{"compound": "RbLiO(102)", "space_group": "Pnma", "system": "Li termination above Rb, from the bulk band edges", "method": "r2SCAN", "surface electron affinity [eV]": -0.14}
{"compound": "alpha-LaC2", "method": "r2SCAN", "remark": "metallic, and in good metals electrons carry most of the heat", "electronic thermal conductivity from the Wiedemann–Franz law at 300 K [W m⁻¹ K⁻¹]": 45, "B/G": 2.51, "longitudinal sound velocity [km s⁻¹]": 5.30, "speed of sound (transverse waves) [km s⁻¹]": 2.71, "average sound speed v_avg [km s⁻¹]": 3.03, "T_Debye [K]": 350, "κ_min [W m⁻¹ K⁻¹]": 0.90}
{"compound": "FeSi-type RuSi", "space_group": "P213", "system": "Ga substitutional on Si (GaSi), at the chemical potential limit most favorable to the defect", "method": "r²SCAN with HSE06 band edges", "defect formation energy with EF halfway between the VBM and CBM [eV]": 0.34}
{"compound": "Ca2Mg(PO4)2·2H2O", "space_group": "P-1", "system": "interstitial O, in the growth that favours it most", "method": "r²SCAN with HSE06 band edges", "charge-state +1 formation energy (EF at the VB maximum) [eV]": 2.01, "charge-state 0 formation energy (EF at the VB maximum) [eV]": 2.90, "charge-state -1 formation energy (EF at the VB maximum) [eV]": 6.62, "charge-state -2 formation energy (EF at the VB maximum) [eV]": 9.81}
{"compound": "Mn2TiTe6", "space_group": "C2/m", "system": "T/K = 300", "method": "r²SCAN+rVV10", "remark": "metallic, and in good metals electrons carry most of the heat; the lattice part leaves out scattering by electrons, so may be too high", "single-grain lattice thermal conductivity κl (a axis, 100 nm grain) [W m⁻¹ K⁻¹]": 1.2, "grain-interior phonon thermal conductivity parallel to b at 100 nm grain size [W m⁻¹ K⁻¹]": 3.6, "κL ∥ c (within one 100 nm grain) [W m⁻¹ K⁻¹]": 0.98}
{"compound": "Mn2NiPtN", "space_group": "P4/mmm", "method": "r2SCAN", "g(EF) [per eV per atom]": 0.29}
{"compound": "Sr2P2S6", "space_group": "P21/c", "method": "r2SCAN", "elastic constant C11 [GPa]": 43.4, "elastic constant C12 [GPa]": 22.0, "elastic constant C13 [GPa]": 25.0, "elastic constant C22 [GPa]": 47.5, "elastic constant C23 [GPa]": 25.9, "elastic constant C33 [GPa]": 53.8}
{"compound": "monazite-type BiPO4", "system": "Sn substitutional on Bi (SnBi)", "method": "r²SCAN with HSE06 band edges", "full width at half maximum of the emission band at 300 K for electron capture at charge 0 [eV]": 0.78}